DFT results

According to r²SCAN+U+rVV10, RbCoBr3 (space group P63/mmc) has a Weiss constant θ of -39 K.
According to r²SCAN+U, CaCoO3 (space group P-1) has a ΔEf of -1.89 eV atom⁻¹.
According to r2SCAN, NiSb2 (space group Pnnm, orthorhombic) has a ΔEf of -0.19 eV atom⁻¹. Measurements on it find a formation enthalpy of -74.1 kJ/mol (ε).
At the HSE06 level, CdSbP (space group P41212) shows a ΔEf of -0.07 eV atom⁻¹.
According to r2SCAN, LiPrO2 (space group P21/c) has a ΔEf of -2.97 eV atom⁻¹.
At the PBEsol level, UFeS3 (space group Cmcm, orthorhombic) (uniaxial strain ε = +1.6% along [001]) shows a volume per atom of 15.9 Å³ per atom.
According to r²SCAN shifted to the HSE06 gap, PdAlCr4S8 (space group I-4m2, tetragonal) has a theoretical E_onset − Eg of 0.05 eV, a direct absorption edge (α = 10 μm⁻¹) of 1.78 eV, an α at 589 nm (direct transitions only) of 5.3 per μm and an ideal solar cell efficiency for a 0.5 μm thick absorber with direct absorption only of 29.6 %.
At the PET-MAD-S 1.6 (machine-learned potential) level, Al7P2As3Sb2 (space group R3m) shows an elastic stiffness c44 of 34.07 GPa, a Voigt-Reuss-Hill Poisson ratio ν_VRH of 0.259, a Vickers hardness (empirical model) of 5.606 GPa, a polycrystalline longitudinal sound velocity of 5.667 km/s, a speed of sound (shear waves, polycrystal) of 3.231 km/s and a θD from the mean sound velocity of 370.7 K.